DFT results

According to r2SCAN+rVV10, Ti2Ir2Co2ZnAl (space group P-4m2) has an electronic DOS in a window of about ±0.2 eV centered on the Fermi energy of 0.314 states/eV per atom, a spin polarisation in the vicinity of the Fermi level of 72.65 % and a largest local spin magnetic moment μ_spin of 1.071 μB. At the DFT (PBEsol) level, Mn4NiAl5 (space group P4/mmm) shows an electronic DOS in a window of about ±0.2 eV centered on the Fermi energy of 0.505 states/eV per atom, a spin polarisation in the vicinity of the Fermi level of -32.52 %, a largest local spin magnetic moment μ_spin of 2.222 μB, an E_MCA (positive: easy axis, negative: easy plane) of 0.123 meV atom⁻¹, an E_MCA/V (easy axis positive) of 1.579 MJ/m³ and an orbital magnetic moment μ_L of the most magnetic species of 0.030 μB. According to DFT (PBEsol), a (100) film of AgCu7 (about 7 Å thick, with Ti for the outermost Ag) has an electronic DOS in a window of about ±0.2 eV centered on the Fermi energy of 0.529 states/eV per atom. At the BEEF-vdW level, HfPbSi2CGe3 (space group Cm) shows an electronic DOS in a window of about ±0.2 eV centered on the Fermi energy of 0.203 states/eV per atom. At the LAK level, Mg2CoAg (space group P4/mmm) shows an electronic DOS in a window of about ±0.2 eV centered on the Fermi energy of 0.404 states/eV per atom and a mean Fermi speed of 5.063 10⁵ m/s. According to LDA (VWN), La5Ag4Al (space group P4/mmm) has an electronic DOS in a window of about ±0.2 eV centered on the Fermi energy of 1.006 states/eV per atom. According to DFT (PBEsol), NbRu2Mg (space group Fm-3m) has an electronic DOS in a window of about ±0.2 eV centered on the Fermi energy of 0.740 states/eV per atom, a mean Fermi speed of 4.070 10⁵ m/s, a Voigt–Reuss–Hill shear modulus of 90.98 GPa, an E_VRH of 238.2 GPa, a c11 of 326.6 GPa and a c12 of 148.6 GPa. According to r2SCAN-L, TiVCrMn (space group F-43m) has an electronic DOS in a window of about ±0.2 eV centered on the Fermi energy of 1.144 states/eV per atom and a mean Fermi speed of 3.680 10⁵ m/s. According to HSE06 hybrid DFT, LaZnInGa2 (space group Imm2) has an electronic DOS in a window of about ±0.2 eV centered on the Fermi energy of 0.192 states/eV per atom. At the WC level, NbRu5Ge4 (space group P4/mmm) shows an electronic DOS in a window of about ±0.2 eV centered on the Fermi energy of 0.445 states/eV per atom. According to DFT (PBEsol), CoVAl (space group I4mm) has an electronic DOS in a window of about ±0.2 eV centered on the Fermi energy of 0.967 states/eV per atom and a mean Fermi speed of 2.004 10⁵ m/s. At the HSE06 hybrid DFT level, a (10-11) slab of Pt2PdIn4 (≈7-Å-thick layer, indices in the ordered crystal's lattice basis) (remark: doubtful) shows an electronic DOS in a window of about ±0.2 eV centered on the Fermi energy of 0.366 states/eV per atom. According to DFT-LDA, a (10-10)-oriented surface of TiPd7Cu4 (space group P-3m1) (7.4 Å thick film) has an electronic DOS in a window of about ±0.2 eV centered on the Fermi energy of 0.546 states/eV per atom. According to HSE06 hybrid DFT, Zr3MnO (space group Pm-3m) (-1% uniaxial strain along [110]) has an electronic DOS in a window of about ±0.2 eV centered on the Fermi energy of 0.513 states/eV per atom, a spin polarisation in the vicinity of the Fermi level of -31.86 %, a largest local spin magnetic moment μ_spin of 4.417 μB, a strain energy E_s of 0.989 meV atom⁻¹ and a uniaxial stress (+ tensile, − compressive) of -1.829 GPa. According to WC, a (110)-oriented surface of ScZrPtPd (space group F-43m) (4.6 Å thick film) has an electronic DOS in a window of about ±0.2 eV centered on the Fermi energy of 0.853 states/eV per atom. According to AM05+U, ScAu5 (space group F-43m) has an electronic DOS in a window of about ±0.2 eV centered on the Fermi energy of 0.558 states/eV per atom. At the r2SCAN+SOC level, CaAg5 (space group P6/mmm) shows an electronic DOS in a window of about ±0.2 eV centered on the Fermi energy of 0.373 states/eV per atom. According to r2SCAN meta-GGA, Ag9Cu (space group C2/m) (4 GPa) has an electronic DOS in a window of about ±0.2 eV centered on the Fermi energy of 0.236 states/eV per atom. At the LDA (VWN) level, Au5Bi (space group P2/m) shows an electronic DOS in a window of about ±0.2 eV centered on the Fermi energy of 0.311 states/eV per atom. At the HSE06 hybrid DFT level, K3NaN4F2 (space group Cm) shows an electronic DOS in a window of about ±0.2 eV centered on the Fermi energy of 0.360 states/eV per atom. According to mBEEF, Zr2FeIn (space group P4/mmm) (remark: doubtful: it relaxed to a cell whose proportions differ from the given one's by over 8%) has an electronic DOS in a window of about ±0.2 eV centered on the Fermi energy of 0.479 states/eV per atom, a mean Fermi speed of 3.656 10⁵ m/s, a spin polarisation in the vicinity of the Fermi level of 22.44 % and a largest local spin magnetic moment μ_spin of 1.949 μB. According to r2SCAN+SOC, AgZn4 (space group C2/m) has an electronic DOS in a window of about ±0.2 eV centered on the Fermi energy of 0.244 states/eV per atom. According to DFT (PBEsol), Ni2InSn2 (space group P3m1) has an electronic DOS in a window of about ±0.2 eV centered on the Fermi energy of 0.523 states/eV per atom. At the rSCAN level, TiRu2P2 (space group I4/mmm) shows an electronic DOS in a window of about ±0.2 eV centered on the Fermi energy of 0.511 states/eV per atom. At the r2SCAN meta-GGA level, ZrPd2In (space group P4/mmm) shows an electronic DOS in a window of about ±0.2 eV centered on the Fermi energy of 0.554 states/eV per atom, a mean Fermi speed of 3.968 10⁵ m/s, a Voigt–Reuss–Hill shear modulus of 32.93 GPa, an E_VRH of 90.53 GPa, a c11 of 156.2 GPa and a c12 of 118.9 GPa. At the HSE06 hybrid DFT level, ScNb2Mn3 (space group P4/mmm) (8 GPa) (remark: doubtful: the cells may be in different spin or electronic states, so their differences needn't come from the stated change) shows an electronic DOS in a window of about ±0.2 eV centered on the Fermi energy of 0.495 states/eV per atom, a spin polarisation in the vicinity of the Fermi level of -7.01 % and a largest local spin magnetic moment μ_spin of 3.749 μB. At the optB88-vdW level, IrPtAl2 (space group Pmmm) shows an electronic DOS in a window of about ±0.2 eV centered on the Fermi energy of 0.253 states/eV per atom and a mean Fermi speed of 8.873 10⁵ m/s. At the r2SCAN meta-GGA level, Mo2Cr3Fe (space group R-3m) (4 GPa) shows an electronic DOS in a window of about ±0.2 eV centered on the Fermi energy of 1.330 states/eV per atom. At the MS1 level, NiAl (space group P213) shows an electronic DOS in a window of about ±0.2 eV centered on the Fermi energy of 0.336 states/eV per atom. According to r2SCAN meta-GGA, MoAl2 (space group P2/m) (with the lattice vectors of TiAl2) has an electronic DOS in a window of about ±0.2 eV centered on the Fermi energy of 0.713 states/eV per atom, an orientationally averaged unscreened plasma frequency of 4.251 eV and a directionally averaged resistivity–mean free path product of 11.84 10⁻¹⁶ Ω m². According to DFT (PBEsol), a (010)-oriented surface of Mg2Ir3Zn3 (space group Amm2) (11.8 Å thick film) has an electronic DOS in a window of about ±0.2 eV centered on the Fermi energy of 0.546 states/eV per atom. At the HSE06 hybrid DFT level, CaSn2Bi2 (space group R-3m) (-1% equibiaxial strain in (10-10)) shows an electronic DOS in a window of about ±0.2 eV centered on the Fermi energy of 0.058 states/eV per atom, a strain energy E_s of 1.345 meV atom⁻¹ and a ⟨σ_∥⟩ (tension positive) of -0.681 GPa.